First-principles data

Hf4C3N (R-3m, rhombohedral)
functional: the Boltzmann equation for a metal (on r²SCAN's electron-phonon coupling, with PBEsol's spin-orbit correction)
conduction-electron mean free path at 300 K calculated with r2SCAN plus any correction for spin-orbit interaction: 16.1 nm
intrinsic (phonon-limited) resistivity ρ at 300 K: 13.48 uOhm cm
300 K resistivity of 8-nm-wide square nanowires from r2SCAN, corrected for spin-orbit interaction where applicable: 32.5 uOhm cm
Drude relaxation time at 300 K (r2SCAN, with any spin-orbit correction): 16.7 fs
ρ_max/ρ_min over directions (r2SCAN, SOC-corrected where applicable): 1.92
lowest principal value of ρe-ph at 300 K from r2SCAN with any correction for spin-orbit interaction: 11.33 uOhm cm

CsCl-type LiHg (Pm-3m)
functional: the Boltzmann equation for a metal (on r²SCAN's electron-phonon coupling, with PBEsol's spin-orbit correction)
conduction-electron mean free path at 300 K calculated with r2SCAN plus any correction for spin-orbit interaction: 7.7 nm
intrinsic (phonon-limited) resistivity ρ at 300 K: 12.55 uOhm cm
300 K resistivity of 8-nm-wide square nanowires from r2SCAN, corrected for spin-orbit interaction where applicable: 19.8 uOhm cm
Drude relaxation time at 300 K (r2SCAN, with any spin-orbit correction): 5.9 fs
ρ_max/ρ_min over directions (r2SCAN, SOC-corrected where applicable): 1.00
lowest principal value of ρe-ph at 300 K from r2SCAN with any correction for spin-orbit interaction: 12.55 uOhm cm

antiperovskite Sc3InN (Pm-3m)
functional: phonons alone in r²SCAN, at 300 K
conduction-electron mean free path at 300 K calculated with r2SCAN plus any correction for spin-orbit interaction: 9.8 nm
intrinsic (phonon-limited) resistivity ρ at 300 K: 21.46 uOhm cm

Sc3BiSb2 (Cmcm, orthorhombic)
functional: the Boltzmann equation for a metal (on r²SCAN's electron-phonon coupling, with PBEsol's spin-orbit correction)
conduction-electron mean free path at 300 K calculated with r2SCAN plus any correction for spin-orbit interaction: 21.9 nm
intrinsic (phonon-limited) resistivity ρ at 300 K: 28.34 uOhm cm
300 K resistivity of 8-nm-wide square nanowires from r2SCAN, corrected for spin-orbit interaction where applicable: 69.2 uOhm cm
Drude relaxation time at 300 K (r2SCAN, with any spin-orbit correction): 44.3 fs
ρ_max/ρ_min over directions (r2SCAN, SOC-corrected where applicable): 1.83
lowest principal value of ρe-ph at 300 K from r2SCAN with any correction for spin-orbit interaction: 23.92 uOhm cm